Simulation summary

1. PtTe (R-3m), (10-10) biaxial strain, ε = -1.2%: r²SCAN+D3(BJ) DOS near E<sub>F</sub> (about ±0.2 eV) 0.441 states/eV per atom, average band velocity magnitude at E<sub>F</sub> 8.517 10⁵ m/s, ΔE vs. the undeformed cell 2.101 meV per atom, average in-plane stress (tensile positive) -1.205 GPa
2. Li<sub>5</sub>TiP<sub>3</sub> (C2/m): DFT-HSE06 theoretical direct band gap 1.40 eV
3. MnSc<sub>2</sub>O<sub>4</sub> (Fd-3m): DFT-PBE max. atomic moment 3.97 Bohr magnetons, saturation magnetisation μ_0M_s 0.00 T, FM stabilisation energy against the most favourable competing order -14 meV per magnetic atom
4. HfSiC2 (P63mc): DFT-PBEsol cell volume per atom 13.0 Å^3/atom
5. SrCd4 (Imma): r²SCAN, from the optical spectrum plasma frequency of the Drude term 5.44 eV
6. Li<sub>8</sub>O(BO<sub>3</sub>)<sub>2</sub> (P-1): DFT-r2SCAN cell volume per atom 8.4 Å^3/atom
7. LiZnP (P6<sub>3</sub>mc): r²SCAN+rVV10 max. k_t² 2.6 %, maximum longitudinal piezoelectric coefficient d<sub>33</sub> 6.3 pC/N, maximum longitudinal piezoelectric constant e<sub>33</sub> 0.79 C/m², maximum longitudinal piezoelectric voltage coefficient 36.7 mV m/N, hydrostatic piezoelectric charge coefficient 7.1 pC/N, highest piezoelectric charge constant in shear 12.4 pC/N
8. AsPS4 (C2221): the Bethe-Salpeter equation (on r²SCAN's bands) lowest singlet exciton binding energy from the Bethe–Salpeter equation 0.324 eV, offset above S<sub>1</sub> of the lowest singlet exciton that is not optically dark 0.000 meV, singlet–triplet exchange splitting of the lowest exciton 111.2 meV